{"compound": "Ba2MgO3", "space_group": "Immm", "method": "PBEsol", "lowest optical phonon at the zone centre (negative if imaginary) [cm⁻¹]": -218.6, "mean electronic relative permittivity": 4.456, "long-wavelength refractive index (mean over directions)": 2.111}
{"compound": "AuCu2PS4", "space_group": "I-42m", "method": "PBEsol", "lowest optical phonon at the zone centre (negative if imaginary) [cm⁻¹]": 15.80}
{"compound": "AgGaSe2O8", "space_group": "C2/m", "method": "MACE-MPA-0 (machine-learned potential)", "lowest optical phonon at the zone centre (negative if imaginary) [cm⁻¹]": 29.43}
{"compound": "Au2CoSnS4", "space_group": "I-42m", "method": "PBEsol", "lowest optical phonon at the zone centre (negative if imaginary) [cm⁻¹]": 32.71}
{"compound": "Cu2GeS2Se", "space_group": "Imm2", "method": "r²SCAN", "lowest optical phonon at the zone centre (negative if imaginary) [cm⁻¹]": 68.20, "mean lattice thermal conductivity at 300 K [W/(m K)]": 4.915, "mean lattice thermal conductivity at 300 K with a single isotope of each element [W/(m K)]": 4.950}
{"compound": "titanium dioxide(B)", "space_group": "C2/m", "system": "+1% strain applied along the [001] axis", "method": "PBEsol", "lowest optical phonon at the zone centre (negative if imaginary) [cm⁻¹]": 125.6, "mean electronic relative permittivity": 6.062, "long-wavelength refractive index (mean over directions)": 2.462, "lab value": "unstrained TiO2 (anatase, I41/amd): refractive index 2.55 (visible); unstrained TiO2 (rutile, P42/mnm): electronic permittivity 7.37 (weighted mean over directions)"}
{"compound": "Nb5Mo3", "space_group": "P4/mmm", "system": "at 6 gigapascals", "method": "HSE06", "lowest optical phonon at the zone centre (negative if imaginary) [cm⁻¹]": 51.17}
{"compound": "TaPt", "space_group": "Pmma", "system": "+2% uniaxial strain along [001]", "method": "PBEsol", "lowest optical phonon at the zone centre (negative if imaginary) [cm⁻¹]": 65.64}
{"compound": "magnesium germanium nitride (MgGeN2)", "space_group": "I-42d", "method": "PBEsol", "lowest optical phonon at the zone centre (negative if imaginary) [cm⁻¹]": 248.4, "mean electronic relative permittivity": 5.163, "long-wavelength refractive index (mean over directions)": 2.272, "birefringence (extraordinary less ordinary index)": 0.089}
{"compound": "YAgZnAl2", "space_group": "I4mm", "method": "PBEsol", "lowest optical phonon at the zone centre (negative if imaginary) [cm⁻¹]": 100.5}
{"compound": "Zr2CuP", "space_group": "Amm2", "method": "HSE06", "lowest optical phonon at the zone centre (negative if imaginary) [cm⁻¹]": 153.2}
{"compound": "COSe", "space_group": "R3m", "system": "constrained to the COS lattice", "method": "optPBE-vdW", "lowest optical phonon at the zone centre (negative if imaginary) [cm⁻¹]": 99.49}